Compound, Space group, System, Functional, Result, experiment
InKO, C2/m, -, hybrid DFT (HSE06), calculated direct band gap 1.43 eV; calculated band gap with SOC 0.87 eV, -
cubic SnBaO3, Pm-3m, on the r2SCAN structure, G₀W₀@HSE06, calculated direct band gap 3.86 eV, "smallest direct gap = 3.5 eV (cubic perovskite, approximate)"